wurtzite InN (P63mc) was studied in DFT-PBE, where its unit cell volume (Z = 2) equals 63.94 Å³ and its volume per atom equals 15.98 Å³.